With DFT-PBEsol, we obtain for TlLaSSe (P$\bar{6}$m2, #187) a lowest zone-center optical phonon frequency (negative if imaginary) of 34.11 1/cm, a one-third of the trace of the high-frequency dielectric tensor of 7.721, a directionally averaged long-wavelength refractive index of 2.779 and a n$_e$ − n$_o$ of 0.047.
With r2SCAN+D3(BJ), we obtain for IrLi$_2$Br$_2$Cl$_4$ (P$\bar{1}$, #2) a theoretical density of 4.368 g/cm³, a mean nearest-neighbour (NN) spacing of 2.393 angstrom, a lattice constant a of 6.196 angstrom, a unit cell dimension b of 6.283 angstrom, a c of 6.676 angstrom and a mean interatomic distance between chlorine and its 3 nearest neighbouring atoms of 2.436 angstrom.
With DFT-r2SCAN, we obtain for N₇Si₄SrYb (P6₃mc) a saturation magnetization of 0.077 T.
With r2SCAN+rVV10 with dielectric-dependent hybrid r2SCAN band edges, we obtain for a zinc germanium phosphide (100)/aluminum phosphide (100) stack, fit 2 (remark: not checked against measurements) an E$_v$(ZnGeP$_2$) - E$_v$(AlP) of 0.83 eV and an E$_c$(ZnGeP$_2$) - E$_c$(AlP) of 0.16 eV.
Calculations on Al$_9$Cu$_2$Y$_3$ (Immm, #71) with DFT-r2SCAN yield an Im ε$_{inter}$ at ħω = 0.5 eV of 63, an Im ε$_{inter}$ at ħω = 0.75 eV of 51, an Im ε$_{inter}$ at ħω = 1 eV of 36, an Im ε$_{inter}$ at ħω = 1.25 eV of 40, an Im ε$_{inter}$ at ħω = 1.5 eV of 32 and an Im ε$_{inter}$ at ħω = 2 eV of 30.
With DFT-r2SCAN, we obtain for Zn$_9$Pd$_2$Ba$_3$ (Immm, #71) a worst-axis ρ$_{0λ}$ of 27.6 ×10⁻¹⁶ Ω m².
Calculations on holes in ordered SnSe$_{0.2}$S$_{0.8}$ (C2/m, #12) with HSE06 + spin-orbit coupling yield an absolute Seebeck coefficient S(T = 600 K) at doping level N = 1e+18 cm⁻³ of -16 μV/K, an absolute Seebeck coefficient S(T = 600 K) at doping level N = 1e+19 cm⁻³ of 64 μV/K, an absolute Seebeck coefficient S(T = 600 K) at doping level N = 1e+20 cm⁻³ of 120 μV/K and an absolute Seebeck coefficient S(T = 600 K) at doping level N = 1e+21 cm⁻³ of 52 μV/K.
Calculations on Li$_2$NaAs (Fm$\bar{3}$m, #225) with vdW-DF-cx yield a K$_0$ of 31 GPa.
With DFT-r2SCAN, we obtain for Au$_3$GeP$_7$ (P2$_1$/m, #11) (remark: metallic, and in good metals electrons carry most of the heat) a ratio of bulk to shear moduli (K/G) of 2.01, a compressional wave velocity of 4.75 km/s, a transverse speed of sound of 2.60 km/s, an average speed of sound of 2.90 km/s, a T$_D$ of 326 K and a minimum lattice thermal conductivity of 0.79 W/m·K.
With DFT-r2SCAN, we obtain for YGe (I4$_1$/amd, #141) an ε$_1$ at 633 nm of 7.4 and an imaginary permittivity ε″ at 633 nm of 16.
Calculations on Ti on Cu's site in Cu2TiTe3 (C2/m) (site 4i at 0.05 0 0.15, in the growth that favours it most) with r2SCAN with HSE06 band edges (remark: further charges may be stable) yield a ΔH$_f$ (E$_F$ = E$_{VBM}$ + E$_g$/2) of 0.94 eV.
With r2SCAN+rVV10, we obtain for C$_{11}$H$_{11}$N$_3$O$_2$S (P$\bar{1}$, #2) a first-order pressure coefficient of the electronic gap of -158 meV/GPa, a computed bandgap volume deformation potential α$_V$ of 1.90 eV, a computed a$_V$ (lowest direct gap) of 1.79 eV and an inverse volume compressibility of 12.0 GPa.